Computed values

We ran r2SCAN+rVV10 with HSE06 band edges on a Sn dopant on an As site in SrAs (P-62m) (Wyckoff site 4h, x = 1/3, y = 2/3, z = 0.21, optimal growth conditions for forming this defect) and found that its formation energy in the +2 charge state with the Fermi level at the valence band maximum is 1.85 eV, its formation energy in the +1 charge state with the Fermi level at the valence band maximum is 1.38 eV and its formation energy in the -1 charge state with the Fermi level at the valence band maximum is 2.33 eV.
We ran r2SCAN+rVV10 with HSE06 band edges on the cubic MgS(100)/tetragonal SrMoO$_4$(001) heterojunction and found that its ΔE$_v$ (MgS relative to SrMoO$_4$) is 2.82 eV and its ΔE$_c$ (MgS relative to SrMoO$_4$) is 1.47 eV.
When BeNaSb (P6$_3$/mmc) (calculated at 300 K) is calculated with DFT-r2SCAN, the v$_{median}$ of heat carriers along the axis of smallest κ is 1.7 km s⁻¹ and the median phonon lifetime (heat-carrying modes, minimum-κ direction) is 11 ps.
We ran DFT-r2SCAN on Al$_2$Cs$_2$Sb$_2$O$_7$ (P-3m1) and found that its minimum aluminum–oxygen bond distance d$_{min}$ is 1.71 Å, its minimum antimony–oxygen bond distance d$_{min}$ is 1.96 Å and its minimum cesium–oxygen bond distance d$_{min}$ is 3.12 Å.
When MoWO6 (P4/n) is calculated with DFT-HSE06 (remark: without LO-TO splitting), the highest optical phonon frequency at Γ is 1090 cm-1.
We ran DFT-r2SCAN on the Ti(2p) photoemission peak of L10 RhTi (reference: titanium, in space group 194) and found that its binding energy relative to the Fermi level is 453.88 eV, its core-level shift (CLS) is 0.08 eV, its ΔBE (initial-state contribution) is 0.63 eV and its screening contribution to ΔE$_B$ is -0.54 eV.
When PtZnO$_2$ (P4$_1$2$_1$2) is calculated with DFT-r2SCAN, the calculated density is 9.92 g/cm^3, the ΔE vs. competing phases is 49 meV atom⁻¹ and the cohesive energy per atom is 4.24 eV per atom.
When a Sr dopant on a Ba site in barium nitride hydride (Ba$_2$NH) (R-3m) is calculated with r2SCAN with HSE06 band edges, the number of unpaired electrons in the +4 charge state is 2, the number of unpaired electrons in the +3 charge state is 1, the number of unpaired electrons in the +2 charge state is 0.00 and the number of unpaired electrons in the 0 charge state is 0.00.
When SnBa$_4$F$_{10}$ (I4/m) is calculated with DFT-r2SCAN, the minimum tin–fluorine bond distance d$_{min}$ is 2.56 Å and the minimum barium–fluorine bond distance d$_{min}$ is 2.66 Å.
When UTl$_2$Te$_3$ (C2/m) is calculated with r2SCAN+rVV10, the minimum uranium–tellurium bond distance d$_{min}$ is 3.05 Å and the minimum thallium–tellurium bond distance d$_{min}$ is 3.31 Å.
When CuMn$_3$Po$_4$ (P-42m) is calculated with DFT-r2SCAN, the calculated density is 7.25 g/cm^3, the ΔE vs. competing phases is 54 meV atom⁻¹, the cohesive energy per atom is 3.02 eV per atom and the total DOS at the Fermi energy is 0.34 per eV per atom.
We ran r2SCAN with HSE06 band edges on a Eu dopant on a Sr site in SrLi$_2$GeS$_4$ (I-42m) and found that its number of unpaired electrons in the +1 charge state is 6 and its number of unpaired electrons in the 0 charge state is 7.
We ran AM05 on InGa5AsSb5 (P3m1) (-1.2% uniaxial strain along [0001]) and found that its mean atomic volume is 28.5 Å³ per atom.
When LuAl (Pbcm) is calculated with DFT-r2SCAN, the elastic stiffness constant C$_{11}$ is 155 GPa, the elastic stiffness constant C$_{12}$ is 39.9 GPa, the elastic stiffness constant C$_{13}$ is 27.0 GPa, the elastic stiffness constant C$_{22}$ is 155 GPa, the elastic stiffness constant C$_{23}$ is 39.4 GPa and the elastic stiffness constant C$_{33}$ is 142 GPa.
When a-Ge$_{18}$Te$_{72}$Se$_{10}$ (at.%) is calculated with r2SCAN+rVV10 (remark: a learned potential made the glass; its conductivities tend to be high), the κ$_{min}$ (Cahill-Pohl, 300 K) is 0.23 W m⁻¹ K⁻¹, the high-T Cahill-Watson-Pohl minimum thermal conductivity is 0.23 W m⁻¹ K⁻¹, the longitudinal wave velocity is 2.18 km s⁻¹ and the transverse acoustic velocity is 1.17 km s⁻¹.
When Ce2PoO6 (P-3m1) is calculated with DFT-HSE06, the theoretical band gap is 2.93 eV.
When RbCoScCl6 (C2) is calculated with r2SCAN+U+rVV10, the E above hull is 30 meV atom⁻¹ and the calculated density is 2.61 g/cm^3.
We ran DFT-PBEsol on WNiF$_6$ (R-3) (remark: without LO-TO splitting) and found that its highest optical phonon frequency at Γ is 571 cm-1.
When CaAgP (P-62m) is calculated with DFT-r2SCAN, the percent a-axis strain at 1% volumetric strain is 0.35 and the Δc/c$_0$ in percent at a ΔV/V$_0$ of 1% is 0.30.
We ran derived from the RPA on the spins' coupling (on r2SCAN+U's orbitals) on Fe$_2$Sr$_3$O$_5$ (Immm) and found that its E$_{FM}$ − E$_{AFM}$ for the lowest antiparallel configuration (RPA) is 109 meV per magnetic atom.
When Se substituting for Ge in chalcopyrite CdGeAs2 (I-42d) (25% Se) is calculated with DFT-r2SCAN, the unit cell dimension a is 6.018 Å, the unit-cell parameter c is 11.56 Å, the average distance from the impurity site to the 4 nearest atoms is 2.637 Å and the change in cell volume per atom is 3.405 %.
We ran DFT-r2SCAN on MgIr2In4 (R-3m) and found that its number of electrons in occupied 5d states per Ir atom is 8.3, its DOS-weighted average of E − E$_F$ over occupied Ir 5d states is -2.45 eV, its number of electrons in occupied 5s states per In atom is 1.2, its DOS-weighted average of E − E$_F$ over occupied In 5s states is -5.80 eV, its number of electrons in occupied 5p states per In atom is 2.0 and its DOS-weighted average of E − E$_F$ over occupied In 5p states is -3.36 eV.
We ran DFT (LDA) on germyl chloride (GeH$_3$Cl) (Cmc2$_1$) (fixed SiH$_3$Cl cell) (remark: doubtful) and found that its harmonic average of the effective mass of holes over crystal directions is 1.522 m_0.
When C$_3$H$_{10}$N$_2$O$_3$ (P2$_1$/c) is calculated with DFT-HSE06, the theoretical band gap is 6.75 eV.
We ran r2SCAN with HSE06 band edges on an Y-site vacancy in WYN$_3$ (C2/c) (4e position (0, 0.71, 0.25), grown under conditions most conducive to this defect) (remark: further charges may be stable) and found that its formation energy in the +1 charge state with the Fermi level at the valence band maximum is 6.07 eV, its formation energy in the 0 charge state with the Fermi level at the valence band maximum is 7.58 eV, its formation energy in the -1 charge state with the Fermi level at the valence band maximum is 9.15 eV and its formation energy in the -3 charge state with the Fermi level at the valence band maximum is 11.29 eV.
When MgHg2CoTe4 (I-42m) is calculated with r2SCAN+rVV10, the B$_0$ is 44 GPa.
When TiZr$_4$Sc (C2/c) is calculated with DFT-r2SCAN, the average QTAIM atomic volume of Sc is 14.6 Å3, the average QTAIM atomic volume of Zr is 25.3 Å3 and the average QTAIM atomic volume of Ti is 19.5 Å3.
We ran DFT-r2SCAN on CdPb4S5 (I4/mmm) (-2% uniaxial strain along [100]) and found that its theoretical band gap is 0.77 eV.
When the Mössbauer signal from 193Ir nuclei in Al$_2$CuIr$_2$FeZr$_2$ (P-4m2) is calculated with DFT-r2SCAN, the ⟨δ⟩ relative to Ir metal is 1.19 mm/s.
When an O dopant on an As site in CuAu-ordered AlGaAs$_2$ (P-4m2) (growth conditions most conducive to defect formation) is calculated with r2SCAN with HSE06 band edges, the formation energy in the +1 charge state with the Fermi level at the valence band maximum is 1.87 eV, the formation energy in the -1 charge state with the Fermi level at the valence band maximum is 4.01 eV, the formation energy in the -2 charge state with the Fermi level at the valence band maximum is 5.92 eV and the formation energy in the -3 charge state with the Fermi level at the valence band maximum is 8.55 eV.
We ran DFT-r2SCAN on CrCmOS2 (C2/m) and found that its E above hull is 0.0 meV atom⁻¹, its cohesive energy per atom is 5.37 eV per atom, its calculated density is 7.63 g/cm^3, its total magnetization is 0.00 μB per formula unit and its E$_{form}$ (SOC) is -2.156 eV per atom.
When SnCuBiTe$_3$ (P2$_1$/m) is calculated with r2SCAN+rVV10, the ΔH$_f$ is -0.16 eV per atom.